Computed values

Compound  Space group  Case  Theory  Remark  Surface energy σ [J/m²]
B8 H6 O15 (010)  Pc, no. 7  -  r2SCAN+rVV10  -  0.5
Na3CuTe2  Pnma  (001) surface  r2SCAN+rVV10  -  0.4
Ge2 K2 Li1 Rb1 Si2 (011)  Pnma, no. 62  -  DFT-r2SCAN  perhaps lowered by a distortion  0.3
LaGaAl3 intermetallic  I4mm, no. 107  (100) slab, 8.5-Å-thick slab  DFT (LDA)  doubtful: it includes the strain energy of another functional's geometry  1.1
Zr2Rh3Pd3 intermetallic  Pmmm, no. 47  (010) slab  DFT-r2SCAN  -  2.1
barium magnesium oxide (Ba2MgO3)  C2/c, no. 15  (010) slab  DFT-r2SCAN  -  0.6
dysprosium osmium silicide (DyOs2Si2)  I4/mmm, no. 139  (001) slab, half a plane of Dy termination above Si  DFT-r2SCAN  -  1.7
yttrium dialuminide (110)  I41/amd, no. 141  -  DFT-r2SCAN  -  1.2
sodium gallium silicide (NaGaSi)  P63/mmc, no. 194  (11-20) slab, 4.1-Å-thick slab  DFT-r2SCAN  -  0.9
aluminum chromium oxide (AlCrO2)  R-3m, no. 166  (01-12) slab  DFT-r2SCAN  -  1.1
sodium zinc antimonide (NaZnSb2)  Pmmn, no. 59  (013) slab  r2SCAN+rVV10  -  0.5
hafnium nickel copper silicide (HfNiCuSi2)  I-4m2, no. 119  (001) slab, half a plane of NiCu termination above Si  DFT-r2SCAN  -  2.4